Within r²SCAN, Ba3Ga4Si2 (C2/m) is found to have an electron phonon coupling lambda of 0.67, a three lowest branches share of lambda of 28 %, a superconducting temperature of 2.6 K, a superconducting temperature anisotropic of 2.8 K, a superconducting temperature by McMillan's formula of 2.8 K and a superconducting temperature by Allen and Dynes formula of 2.9 K.